## Mn$_{7}$LaO$_{12}$ (Im-3)
MS-PBEl results
net moment: 28.0 μB/formula unit

## Fe$_{2}$(S$_{2}$)(SO$_{4}$)$_{2}$·22H$_{2}$O (P-1)
HSE06+D3 results
remark: the magnetic order is undecided
magnetic moment: 0.00 μB per formula unit

## Mn5C2 (C2/c)
r2SCAN results
net moment per formula unit: 1.27 μB

## SmRbC$_{2}$O$_{6}$ (C2/c)
HISS results
remark: other calculations of this phase find no net moment
magnetic moment: 5.0 μB/formula unit

## LaLi$_{2}$SiN$_{3}$ (C2/m)
r2SCAN results
magnetic moment per formula unit: 0.00 μB

## CoFe$_{3}$Sc$_{2}$ (Cmcm)
r2SCAN results
net magnetic moment: 6.80 μB/formula unit

## Sn$_{4}$FeMn (P4/m)
r2SCAN results
total spin moment: 0.00 μB/formula unit

## Al$_{16}$Ir$_{7}$Mg$_{6}$ (Fm-3m)
r2SCAN results
total magnetic moment per formula unit: 0.00 μB

## NaLaBe4N4 (I422)
r2SCAN results
magnetic moment: 0.00 μB/formula unit

## AlIn$_{2}$N$_{3}$ (Imm2)
r2SCAN+rVV10 results
total spin moment per formula unit: 0.00 μB

## monoclinic TlGaS2 (C2/c)
r2SCAN results
total spin moment per formula unit: 0.00 μB

## ThCu$_{2}$RaS$_{4}$ (P2$_{1}$)
r2SCAN results
total magnetic moment: 0.00 μB/formula unit

## VRh2Ga (I4/mmm)
HISS results
total magnetic moment per formula unit: 1.42 μB

## HfGe (Pnma)
r2SCAN results
magnetic moment per formula unit: 0.00 μB

## TaAsP (C2/m)
r2SCAN results
net magnetic moment: 0.00 μB per formula unit

## Mn$_{2}$CrAsO$_{7}$ (Cm)
PBE+U results
remark: another spin order may be lower
net moment: 11.0 μB per formula unit

## Y2CuAl3 (P63/mmc)
r2SCAN results
magnetic moment per formula unit: 0.00 μB

## Ni$_{4}$La$_{2}$Ba$_{2}$O$_{11}$ (Cmmm)
PBE+U results
remark: another spin order may be lower
magnetic moment: 4.01 μB/formula unit

## GdTa4Os5 (P2/m)
r2SCAN results
net moment per formula unit: 7.22 μB

## wurtzite-stannite CdCu$_{2}$GeS$_{4}$ (Pmn2$_{1}$)
r2SCAN+rVV10 results
total spin moment: 0.00 μB/formula unit

## Pt$_{6}$Ni$_{5}$ (P1)
r2SCAN results
magnetic moment: 6.63 μB per formula unit

## W$_{2}$Te$_{3}$Se (Pmn2$_{1}$)
r2SCAN+rVV10 results
total spin moment: 0.00 μB/formula unit

## orthorhombic CuGeO$_{3}$
HSE06+D3 results
remark: in its own antiferromagnetic order
magnetic moment: 0.00 μB per formula unit

## Y$_{3}$Si (Pnma)
r2SCAN results
remark: the magnetic order is undecided
total spin moment: 1.10 μB/formula unit

## Ba3Gd4O9 (R32)
r2SCAN results
magnetic moment: 0.00 μB/formula unit

## HgBi$_{2}$Pb$_{2}$Te$_{5}$ (P-3m1)
r2SCAN+rVV10 results
magnetic moment: 0.00 μB per formula unit

## TlV$_{4}$O$_{8}$ (P1)
r2SCAN results
total magnetic moment: 0.00 μB/formula unit

## Pt$_{2}$PdMnO$_{6}$ (Cmmm)
r2SCAN+rVV10 results
remark: not the ground state
magnetic moment: 4.99 μB/formula unit

## LiHgGaS3 (C2221)
HSE06 results
magnetic moment per formula unit: 0.00 μB

## AuZn$_{2}$LuTe$_{4}$ (R3m)
r2SCAN+rVV10 results
total magnetic moment per formula unit: 0.00 μB

## OsSe$_{2}$Br$_{12}$ (C2/m)
r2SCAN results
remark: other calculations of this phase find no net moment
total spin moment per formula unit: 2.00 μB

## PaV26 (Im-3m)
r2SCAN results
remark: the magnetic order is undecided
net moment: 0.00 μB/formula unit